DFT results

## HfTi3CN3 (Pm-3m)
r2SCAN results
lowest zone-center optical phonon frequency (negative if imaginary): 200.1 cm^-1
average linear CTE at room temperature: 6.349 ppm/°C
Grüneisen parameter at room temperature: 1.796
heat capacity C$_p$ at room temperature: 150.96 J/(mol K)
entropy at 298.15 K: 128.56 J/(mol K)